Computed values

AuTi₄GeN₂ (P6̄m2) by r2SCAN meta-GGA -> bulk modulus B0 187 GPa
YFe8Al4 (I4/mmm) by r2SCAN meta-GGA -> bulk modulus B0 120 GPa
Al₃CuMg₃Si₂ (P6̄2m) by PET-OMat-S (machine-learned potential) -> bulk modulus B0 74 GPa
SnHfSSe3 (Pm) by rVV10 -> bulk modulus B0 29 GPa
Na4In4Po3Te (Cm) by PET-MAD-S 1.6 (machine-learned potential) -> bulk modulus B0 23 GPa
K2Nd2IrO7 (R-3c) by r2SCAN meta-GGA -> bulk modulus B0 86 GPa
HgPo (P3121) by r2SCAN meta-GGA -> bulk modulus B0 16 GPa
B₂S₂O₉ (C2) by r²SCAN+rVV10 -> bulk modulus B0 42 GPa
Rh₄Ni₂Hf₂B (I4/mmm) by r2SCAN meta-GGA -> bulk modulus B0 231 GPa
MnBO3 (R-3) by r²SCAN+U -> bulk modulus B0 162 GPa
Nd3SbSe3 (R3c) by r2SCAN meta-GGA -> bulk modulus B0 63 GPa
Ni₄Ta₃ (I4/mmm) by r2SCAN meta-GGA -> bulk modulus B0 231 GPa